Calculated properties

1. H2PSeU2 in P-3m1: r2SCAN meta-GGA zz component of the P electric-field-gradient tensor in its principal axis system -0.77 ×10²¹ V/m², EFG asymmetry (P) 0.00, zz component of the H electric-field-gradient tensor in its principal axis system -0.50 ×10²¹ V/m², EFG asymmetry (H) 0.00, H quadrupolar coupling constant CQ (absolute value) 0.035 MHz, highest nuclear quadrupole resonance frequency of hydrogen 0.026 MHz
2. HfSbTe in Immm: r²SCAN+rVV10 zz component of the Hf electric-field-gradient tensor in its principal axis system -11.2 ×10²¹ V/m², EFG asymmetry (Hf) 0.89, Hf quadrupolar coupling constant CQ (absolute value) 911 MHz, highest nuclear quadrupole resonance frequency of hafnium 179 MHz, zz component of the Sb electric-field-gradient tensor in its principal axis system 27.0 ×10²¹ V/m², EFG asymmetry (Sb) 0.34